Calculated properties

zircon-type lutetium arsenate, (1 1 0) face, 2 O termination above LuAs by r2SCAN → surface energy 1.04 J/m²
Pt2PdSi (Pnma, No. 62), (1 0 1) face by r2SCAN → surface energy 1.58 J/m²
Cs4CaF5 (I4/m, No. 87), (0 0 1) face, 4.5 Å film by GAM (remark: doubtful: it includes the strain energy of another functional's geometry) → surface energy 0.18 J/m²
Co2PtNi8 (C2/m), (100) surface, 12.3 Å film by HSE06 (remark: doubtful: it includes the strain energy of another functional's geometry) → surface energy 1.59 J/m²
HgSb2 (P-3m1, No. 164), (0001) face by r2SCAN+rVV10 → surface energy 0.44 J/m²
HfTa11Si24 (C2, No. 5), (1 1 1) face by r2SCAN → surface energy 2.05 J/m²
MgBe4Te5 (P3m1, No. 156), (10-10) face by r2SCAN+rVV10 → surface energy 0.43 J/m²
Sc6Sb5Se (C2/m, No. 12), (1 0 -1) face, Sc6Sb5Se termination above Sc6Sb5Se by r2SCAN → surface energy 0.54 J/m²